Calculated properties

HSE06 with spin–orbit coupling run on copper magnesium tin sulfide Cu2MgSnS4 in I-42m, mobile holes (h⁺) finished: Seebeck coefficient at 300 K and a carrier concentration of 1e+18 cm⁻³ = 600 μV K⁻¹, Seebeck coefficient at 300 K and a carrier concentration of 1e+19 cm⁻³ = 403 μV K⁻¹, Seebeck coefficient at 300 K and a carrier concentration of 1e+20 cm⁻³ = 218 μV K⁻¹, Seebeck coefficient at 300 K and a carrier concentration of 1e+21 cm⁻³ = 75 μV K⁻¹
r2SCAN with HSE06 band edges run on Ba3As2O8 in R-3m, arsenic self-interstitial, under the most favorable growth conditions for the defect finished: defect formation energy of the +3 charge state for EF at the valence band edge = -3.94 eV, defect formation energy of the 0 charge state for EF at the valence band edge = 4.61 eV, defect formation energy of the -1 charge state for EF at the valence band edge = 8.09 eV, defect formation energy of the -2 charge state for EF at the valence band edge = 13.32 eV
DFT (r2SCAN) run on silver rhodium titanium sulfide Ag2Rh2TiS6 in C2/m (remark: has imaginary modes; without LO-TO splitting) finished: ω_max(Γ) = 336 cm⁻¹
r2SCAN+U run on KFeNO7P in P-1 finished: avg. Bader charge (K) = 0.91 e, avg. Bader charge (Fe) = 2.01 e, avg. Bader charge (P) = 3.88 e, avg. Bader charge (N) = 0.88 e, avg. Bader charge (O) = -1.10 e